- Sn2GaNb5 [I4/mcm]: r²SCAN magnetic moment 0.00 μB per formula unit
- GdB6 [Pm-3m]: vdW-DF-cx (remark: in its own antiferromagnetic order) magnetic moment 0.00 μB per formula unit
- Rh3H8 [Pm-3m]: PBEsol magnetic moment 0.00 μB per formula unit
- MnRb2I4 [P21/m]: r2SCAN+U+rVV10 magnetic moment 0.00 μB per formula unit
- CsC2As [Cmcm]: r²SCAN magnetic moment 0.00 μB per formula unit
- Ca4Pt2Si [P4/mmm]: r²SCAN magnetic moment 0.00 μB per formula unit
- Mn2Ir4CuGa [R-3m]: r²SCAN magnetic moment 0.00 μB per formula unit
- Bi3Y4Te3 [P4mm]: r2SCAN+rVV10 magnetic moment 0.00 μB per formula unit